Calculations on Al2Pd9Y (P4/mmm) with DFT-r2SCAN yield a partial DOS of Y 4d states at EF per eV and Y atom of 0.40, a partial DOS of Pd 4d states at EF per eV and Pd atom of 0.61 and a partial DOS of Al 3p states at EF per eV and Al atom of 0.18.
Calculations on CrZr6Te2 (P-62m) with DFT-r2SCAN yield a partial DOS of Zr 4d states at EF per eV and Zr atom of 0.81, a partial DOS of Cr 3d states at EF per eV and Cr atom of 0.59, a partial DOS of Te 5s states at EF per eV and Te atom of 0.007 and a partial DOS of Te 5p states at EF per eV and Te atom of 0.051.
With DFT-r2SCAN, we obtain for TaV2Ru3 (P4/mmm) a partial DOS of Ta 5d states at EF per eV and Ta atom of 0.51, a partial DOS of V 3d states at EF per eV and V atom of 1.08 and a partial DOS of Ru 4d states at EF per eV and Ru atom of 0.48.
With DFT-r2SCAN, we obtain for GdAsS (Pnma) a partial DOS of Gd 5d states at EF per eV and Gd atom of 0.002, a partial DOS of Gd 4f states at EF per eV and Gd atom of 0.00, a partial DOS of As 4s states at EF per eV and As atom of 0.001, a partial DOS of As 4p states at EF per eV and As atom of 0.003 and a partial DOS of S 3p states at EF per eV and S atom of 0.00.
With DFT-r2SCAN, we obtain for In2Ni2La (C2/m) a partial DOS of La 5d states at EF per eV and La atom of 0.64, a partial DOS of La 4f states at EF per eV and La atom of 0.079, a partial DOS of Ni 3d states at EF per eV and Ni atom of 0.54, a partial DOS of In 5s states at EF per eV and In atom of 0.047 and a partial DOS of In 5p states at EF per eV and In atom of 0.35.
Calculations on Ni2YSrP2 (P6_3/mmc) with DFT-r2SCAN yield a partial DOS of Sr 4d states at EF per eV and Sr atom of 0.13, a partial DOS of Y 4d states at EF per eV and Y atom of 0.30, a partial DOS of Ni 3d states at EF per eV and Ni atom of 0.37 and a partial DOS of P 3p states at EF per eV and P atom of 0.21.
Calculations on Al6Co (Cmcm) with DFT-r2SCAN yield a partial DOS of Co 3d states at EF per eV and Co atom of 0.80 and a partial DOS of Al 3p states at EF per eV and Al atom of 0.20.
Calculations on Ir5Fe3 (Cmmm) with DFT-r2SCAN yield a partial DOS of Fe 3d states at EF per eV and Fe atom of 0.47 and a partial DOS of Ir 5d states at EF per eV and Ir atom of 0.88.
With DFT-r2SCAN, we obtain for Rh3BaGe6 (Cmcm) a partial DOS of Ba 5d states at EF per eV and Ba atom of 0.28, a partial DOS of Rh 4d states at EF per eV and Rh atom of 0.32, a partial DOS of Ge 4s states at EF per eV and Ge atom of 0.057 and a partial DOS of Ge 4p states at EF per eV and Ge atom of 0.27.
Calculations on Pt3RhSr2Sb4 (P-4m2) with DFT-r2SCAN yield a partial DOS of Sr 4d states at EF per eV and Sr atom of 0.41, a partial DOS of Rh 4d states at EF per eV and Rh atom of 1.04, a partial DOS of Pt 5d states at EF per eV and Pt atom of 0.38, a partial DOS of Sb 5s states at EF per eV and Sb atom of 0.084 and a partial DOS of Sb 5p states at EF per eV and Sb atom of 0.47.
Calculations on InAu6Sr12 (Im-3) with DFT-r2SCAN yield a partial DOS of Sr 4d states at EF per eV and Sr atom of 0.78, a partial DOS of Au 5d states at EF per eV and Au atom of 0.036, a partial DOS of In 5s states at EF per eV and In atom of 0.009 and a partial DOS of In 5p states at EF per eV and In atom of 1.35.
Calculations on Fe2TaSc (P4/mmm) with DFT-r2SCAN yield a partial DOS of Sc 3d states at EF per eV and Sc atom of 0.11, a partial DOS of Ta 5d states at EF per eV and Ta atom of 0.19 and a partial DOS of Fe 3d states at EF per eV and Fe atom of 0.36.
Calculations on PdRhSrAs2 (I-4m2) with DFT-r2SCAN yield a partial DOS of Sr 4d states at EF per eV and Sr atom of 0.46, a partial DOS of Rh 4d states at EF per eV and Rh atom of 1.25, a partial DOS of Pd 4d states at EF per eV and Pd atom of 0.49, a partial DOS of As 4s states at EF per eV and As atom of 0.050 and a partial DOS of As 4p states at EF per eV and As atom of 0.47.
Calculations on primitive tetragonal Rh4YB4 with DFT-r2SCAN yield a partial DOS of Y 4d states at EF per eV and Y atom of 0.59, a partial DOS of Rh 4d states at EF per eV and Rh atom of 0.55 and a partial DOS of B 2p states at EF per eV and B atom of 0.27.
Calculations on Sn4Ag3PdBa2 (P-4m2) with DFT-r2SCAN yield a partial DOS of Ba 5d states at EF per eV and Ba atom of 0.59, a partial DOS of Pd 4d states at EF per eV and Pd atom of 0.34, a partial DOS of Ag 4d states at EF per eV and Ag atom of 0.078, a partial DOS of Sn 5s states at EF per eV and Sn atom of 0.061 and a partial DOS of Sn 5p states at EF per eV and Sn atom of 0.64.
Calculations on ZnPdZrSc (P4mm) with DFT-r2SCAN yield a partial DOS of Sc 3d states at EF per eV and Sc atom of 0.69, a partial DOS of Zr 4d states at EF per eV and Zr atom of 1.07, a partial DOS of Pd 4d states at EF per eV and Pd atom of 0.18 and a partial DOS of Zn 3d states at EF per eV and Zn atom of 0.009.
With DFT-r2SCAN, we obtain for NiPd2Pt (P4/mmm) a partial DOS of Ni 3d states at EF per eV and Ni atom of 0.88, a partial DOS of Pd 4d states at EF per eV and Pd atom of 0.62 and a partial DOS of Pt 5d states at EF per eV and Pt atom of 0.68.
Calculations on PtLa2Si (Amm2) with DFT-r2SCAN yield a partial DOS of La 5d states at EF per eV and La atom of 0.45, a partial DOS of La 4f states at EF per eV and La atom of 0.062, a partial DOS of Pt 5d states at EF per eV and Pt atom of 0.13 and a partial DOS of Si 3p states at EF per eV and Si atom of 0.33.
With DFT-r2SCAN, we obtain for Sn3AuY2 (Fmmm) a partial DOS of Y 4d states at EF per eV and Y atom of 0.65, a partial DOS of Au 5d states at EF per eV and Au atom of 0.069, a partial DOS of Sn 5s states at EF per eV and Sn atom of 0.069 and a partial DOS of Sn 5p states at EF per eV and Sn atom of 0.23.
With DFT-r2SCAN, we obtain for Cr4MoV5 (P4/mmm) a partial DOS of V 3d states at EF per eV and V atom of 0.87, a partial DOS of Mo 4d states at EF per eV and Mo atom of 0.51 and a partial DOS of Cr 3d states at EF per eV and Cr atom of 0.63.
Calculations on Au4Cu5Pd (P4/mmm) with DFT-r2SCAN yield a partial DOS of Pd 4d states at EF per eV and Pd atom of 0.21, a partial DOS of Cu 3d states at EF per eV and Cu atom of 0.10 and a partial DOS of Au 5d states at EF per eV and Au atom of 0.082.
With DFT-r2SCAN, we obtain for Cu2Mg2La (C2/m) a partial DOS of La 5d states at EF per eV and La atom of 1.13, a partial DOS of La 4f states at EF per eV and La atom of 0.11 and a partial DOS of Cu 3d states at EF per eV and Cu atom of 0.058.
Calculations on Rh3Zn2Ge2 (R-3m) with DFT-r2SCAN yield a partial DOS of Rh 4d states at EF per eV and Rh atom of 0.58, a partial DOS of Zn 3d states at EF per eV and Zn atom of 0.015, a partial DOS of Ge 4s states at EF per eV and Ge atom of 0.049 and a partial DOS of Ge 4p states at EF per eV and Ge atom of 0.35.
Calculations on Mo2WTa8 (C2/m) with DFT-r2SCAN yield a partial DOS of Ta 5d states at EF per eV and Ta atom of 0.75, a partial DOS of W 5d states at EF per eV and W atom of 0.59 and a partial DOS of Mo 4d states at EF per eV and Mo atom of 0.50.